First-principles data

We ran r2SCAN+rVV10 on Sn3O4 (space group P21/c) and found that its frequency-pressure slope of the highest phonon mode is 9.3 cm-1/GPa, its Grüneisen parameter of the highest-frequency mode is 0.44, its lowest mode Grüneisen constant from 50 cm-1 upwards is -1.4 and its bulk modulus of elasticity is 34 GPa. When GdPd₂Si₂ (space group I4/mmm, no. 139) is calculated with DFT (r2SCAN), the frequency-pressure slope of the highest phonon mode is 7.2 cm-1/GPa, the Grüneisen parameter of the highest-frequency mode is 2.28, the lowest mode Grüneisen constant from 50 cm-1 upwards is 1.56 and the bulk modulus of elasticity is 137 GPa.